With DFT-PBEsol, we obtain for Ir2B3 (P63/mmc, #194) (remark: doubtful: differences from other cells or methods may come from unequal k-meshes, smearings or other settings) a directionally averaged linear coefficient of thermal expansion (CTE) at room temperature of 5.519 10⁻⁶/K, an average Grüneisen parameter at room temperature of 1.625 and an entropy at 298.15 K of 103.85 J/(mol K).